At the GFN1-xTB (tight binding) level, W₃ZrS₇Te (space group No. 156) (remark: doubtful: it relaxed to a cell whose proportions differ from the given one's by over 8%) shows a unit-cell volume (12 atoms) of 219.3 Å³ and a volume per atom of 18.28 Å³.
At the PBEsol level, indium(III) arsenate (space group No. 63) shows a unit-cell volume (Z = 4) of 316.9 Å³.
At the PBE level, Ca₃Hf₃Al₂C₂ (space group No. 115) shows a unit-cell volume (10 atoms) of 205.5 Å³.
At the r2SCAN level, KAgO2 (space group Pmmm) shows a unit-cell volume (Z = 1) of 62.64 Å³ and a volume per atom of 15.66 Å³.
According to PBE, Mg₇Ti (space group No. 225) has a unit-cell volume (Z = 4) of 700.8 Å³ and a volume per atom of 21.90 Å³.
At the r2SCAN level, Yb₆Cl₁₃ (space group No. 15) shows a unit-cell volume (76 atoms) of 1848 Å³ and a volume per atom of 24.31 Å³.
At the PBE+D3(BJ) level, Sn₂S₃Se (space group No. 8) shows a unit-cell volume of 279.0 Å³ and a number of formula units Z of 2.
At the MACE-MPA-0 (machine-learned potential) level, Ta₃Ru₄Cu (space group No. 47) shows a unit-cell volume (8 atoms) of 121.2 Å³.
According to PET-OMat-S (machine-learned potential), YPt₂Ge₂ (space group No. 139) has a unit-cell volume of 188.6 Å³ and a number of atoms in the cell of 10.
At the r2SCAN level, magnesium difluoride (space group No. 187) shows a unit-cell volume of 38.70 Å³, a number of formula units Z of 1 and a volume per atom of 12.90 Å³.
According to PBEsol, VCuI₂F (space group No. 10) has a unit-cell volume (Z = 1) of 114.5 Å³.
According to r2SCAN, ordered Ta₀.₄Nb₀.₆ (space group No. 139) has a unit-cell volume (10 atoms) of 180.2 Å³ and a volume per atom of 18.02 Å³.
According to SG4, Sr₂ZnHgO₄ (space group No. 10) has a unit-cell volume of 156.0 Å³, a number of formula units Z of 1 and a volume per atom of 19.50 Å³.
At the r²SCAN+U level, barium manganese tantalate (space group No. 164) shows a unit-cell volume (15 atoms) of 210.9 Å³ and a volume per atom of 14.06 Å³.
At the PET-MAD-S 1.6 (machine-learned potential) level, AuIn (space group No. 129) shows a unit-cell volume (Z = 2) of 87.43 Å³.
According to PET-MAD-S 1.6 (machine-learned potential), CsScTe₂ (space group No. 166) has a unit-cell volume (hexagonal axes) of 433.2 Å³ and a number of formula units Z of 3.
At the PBEsol level, CrMoCN (space group No. 8) shows a unit-cell volume (Z = 2) of 75.66 Å³ and a volume per atom of 9.458 Å³.
According to PBEsol, Ni₅PbAs (space group No. 123) has a unit-cell volume of 91.49 Å³ and a number of atoms in the cell of 7.
According to r2SCAN, GeO (space group P213) has a unit-cell volume of 115.2 Å³, a number of atoms in the cell of 8 and a volume per atom of 14.41 Å³.
At the r2SCAN level, CuMg₂InSe₄ (space group No. 8) shows a unit-cell volume (16 atoms) of 407.4 Å³.
At the PET-MAD-S 1.6 (machine-learned potential) level, BiSb₃ (space group No. 160) (remark: doubtful: it relaxed to a cell whose proportions differ from the given one's by over 8%) shows a unit-cell volume (hexagonal axes) of 398.2 Å³ and a number of atoms in the cell of 12.
According to optB88-vdW, RuTe2 (space group Pa-3) has a unit-cell volume of 273.2 Å³ and a number of formula units Z of 4.
According to PBEsol, ScSbCo₂O₆ (space group No. 146) (remark: not the ground state) has a unit-cell volume (hexagonal axes) of 325.9 Å³ and a number of atoms in the cell of 30.
According to PBEsol, Pd4ZnAl (space group Pmn21) has a unit-cell volume (Z = 2) of 169.1 Å³.
According to PET-MAD-S 1.6 (machine-learned potential), LiMgF₃ (space group No. 63) has a unit-cell volume of 194.1 Å³ and a number of atoms in the cell of 20.
According to r²SCAN+rVV10, Bi31TcAs16TeS31 (space group Pm) has a unit-cell volume of 2059 Å³, a number of formula units Z of 1 and a volume per atom of 25.74 Å³.
According to r²SCAN+rVV10, LaHfO₂(AsO₄) (space group No. 7) has a unit-cell volume of 907.9 Å³ and a number of atoms in the cell of 72.
At the r2SCAN level, Mn₃FePdNi₃ (space group No. 99) shows a unit-cell volume of 102.2 Å³, a number of formula units Z of 1 and a volume per atom of 12.77 Å³.
According to r2SCAN, Sc₇ZrO₄ (space group No. 1) has a unit-cell volume (Z = 1) of 186.8 Å³.
According to PET-MAD-S 1.6+D3(BJ) (machine-learned potential), In₂SeS (space group No. 186) has a unit-cell volume of 222.7 Å³ and a number of formula units Z of 2.
At the r2SCAN level, bismuth trioxide (space group No. 114) shows a unit-cell volume (Z = 4) of 348.2 Å³.
At the r²SCAN+rVV10 level, carbon ditelluride (space group No. 64) shows a unit-cell volume (12 atoms) of 400.6 Å³.